Formula	Symmetry	Theory	Total spin moment [μB/formula unit]
VRe4B3	I4/mcm, #140	r2SCAN	0.00